When Ba3N2 (P-3m1, #164) is calculated with r²SCAN+rVV10, the electric field gradient V_zz at N is 0.06 ×10²¹ V/m², the η of the EFG at N is 0.00, the magnitude of the N quadrupole coupling constant is 0.032 MHz and the highest-frequency N NQR line is 0.024 MHz.
We ran r2SCAN on Ni14CuAs (Amm2, #38) and found that its electric field gradient V_zz at Cu is 4.19 ×10²¹ V/m², its η of the EFG at Cu is 0.49, its magnitude of the Cu quadrupole coupling constant is 22.3 MHz, its highest-frequency Cu NQR line is 11.6 MHz, its electric field gradient V_zz at As is 2.48 ×10²¹ V/m² and its η of the EFG at As is 0.21.